Simulation summary

melt-quenched amorphous Zr–Ni–Al (67 at.% Zr, 26 at.% Ni and 7 at.% Al); r2SCAN (remark: a learned potential made the glass; this method failed its lab check); κ_tot(300 K) 4.93 W m-1 K-1; electronic thermal conductivity at room temperature 4.35 W m-1 K-1; lattice component of the thermal conductivity at room temperature 0.58 W m-1 K-1